Computed values

ordered Ba0.8Ca0.2Te in R-3m by GGA-PBEsol => formation energy from the elements -1.75 eV per atom
amorphous SnxHf1−xO2 (x = 0.6)/4H-SiC stack by r2SCAN with hybrid band edges (remark: a learned potential made the glass) => valence band offset (barrier for holes) 2.087 eV
tetragonal Mn2Au(001) deposited on rhombohedral FeBO3(10-14) by r2SCAN+rVV10 with HSE06 band edges (remark: this method failed a lab check: a barrier's change between two metals on one substrate) => barrier height ΦBn 1.01 eV, barrier height ΦBp 2.73 eV
KNpSn2Cl8 in P-1 by r2SCAN+U => calculated electronic band gap 2.78 eV
Sc6Ru5Ge in Immm by r²SCAN => occupation n_4p per Ge atom 3.2, Ge 4p-band center vs. EF (occupied states) -3.04 eV
Heusler ScCo2Sn, at 15 GPa by HISS (remark: doubtful; without LO-TO splitting) => maximum zone-center phonon frequency (no LO-TO splitting) 311 cm⁻¹
Ca3In2P4 in C2/c by HSE => calculated electronic band gap 1.91 eV
Ba3LaRuIrO9 in P6_3mc by r²SCAN => in-plane (ab) hole effective mass 3.1 m_0, hole mass parallel to the c-axis 12 m_0
orthorhombic Y3Ge4(001) deposited on orthorhombic CaTiO3(001) by r2SCAN+rVV10 with HSE06 band edges (remark: this method failed a lab check: a barrier's change between two metals on one substrate) => barrier height ΦBn 0.188 eV, barrier height ΦBp 3.74 eV
K4Cu2PSb in Amm2 by GGA-PBEsol (remark: doubtful) => orientationally averaged effective hole mass (harmonic average) 1.605 m_0
Heusler Rh2HfAl(110) surface by r²SCAN (remark: on (110), C next to Hf, H to Hf and Rh) => r²SCAN barrier height ΔE‡ for dissociating adsorbed CH4 0.84 eV, Ea(CH4(g) dissociative adsorption, r2SCAN) 0.568 eV, energy of the CH4 dissociation transition state with the r2SCAN functional 0.57 eV
LaIr2B2 in Fddd by r2SCAN, with independent particles => imaginary refractive index k of the film at 193 nm 1.87, Re(ñ) of the film at 193 nm 2.19, thickness for OD 3 at 193 nm 56 nm
Au2AgCo2Zn2 in C2/m by PET-OMat-S (machine-learned potential) => volume per atom 14.8 Å^3/atom
NiTeSe4 in C2/m by r2SCAN+rVV10 => elastic modulus c44 22.1 GPa, elastic modulus c55 9.3 GPa, elastic modulus c66 5.8 GPa, elastic modulus c15 0.9 GPa, elastic modulus c25 -1.6 GPa, elastic modulus c35 -5.6 GPa
Ti5MnIr6 in Immm by r²SCAN => Drude plasma energy ħΩ_p 2.62 eV, rms Fermi velocity ⟨v_F²⟩^(1/2) 2.63 ×10⁵ m/s, ρ0λ product 21.8 ×10⁻¹⁶ Ω m², minimum unscreened plasma frequency 2.32 eV, Drude plasma energy (maximum over directions) 2.76 eV, ρ × λ (best axis) 16.3 ×10⁻¹⁶ Ω m²
SrGa2As2 in P2/m, substitutional Sn impurity at the As site (Sn_As), Wyckoff 2n, x = 0.26, y = 0.5, z = 0.53, optimum growth conditions for this defect to form by r2SCAN with HSE06 band edges => energy of formation for net charge 0 with the electron chemical potential at the VBM 0.87 eV, energy of formation for net charge -1 with the electron chemical potential at the VBM 0.88 eV
CuPdO2 in Pmna, temperature: 300, mass of: O, mass: 48.0 by Boltzmann equation in r2SCAN+U, with O's mass set to 48 => average phonon linewidth-to-frequency ratio at 300 K from the r2SCAN+U Boltzmann transport equation with the mass of one element modified 0.48 %, fraction of κL due to wave-like tunneling at 300 K from the r2SCAN+U Boltzmann transport equation with one element's atomic mass altered 0.48 %, 4ph share of the total scattering rate of heat-carrying phonons at 300 K (r2SCAN+U phonon BTE, mass substitution on one element) 8.3 %, phonon MFP at 50% κL accumulation at 300 K from the r2SCAN+U BTE with the atomic mass of one element modified 88.3 nm
SrIn4Se7 in Pmn21 by HSE => calculated direct band gap 2.13 eV, calculated band-gap energy (incl. SOC) 2.07 eV
GaHfMoO6 in P4_2nm by r2SCAN+U shifted to the HSE06 gap => calculated excess of the optical onset over the energy gap 0.05 eV, direct absorption onset at α = 10 μm⁻¹ 3.51 eV, 589 nm absorption coefficient due to k-conserving transitions 0.00 per μm, ideal solar cell efficiency η (thickness L = 0.5 μm, direct absorption) 11.6 %
Ba2SrFeO6 in I4/m by PBEsol+DMFT => maximum long-time d-shell magnetic moment in the paramagnetic phase 2.665 Bohr magnetons, largest unscreened (instantaneous) d-shell local moment 2.960 Bohr magnetons
NdPO4 in P21/c, at 600 K by r²SCAN => ω at 50% κph accumulation 64 cm⁻¹, ω at 90% κph accumulation 305 cm⁻¹
MgCdZn4Se6 in P3m1 by TASK => electron effective mass m* 0.18 m_0
BaY2Ga6 in P6/mmm by r²SCAN => N(EF) 0.47 per eV per atom
DyCrO3 in Pnma by r2SCAN+U => energy offset ΔE to the next same-spin valence band 0.00 eV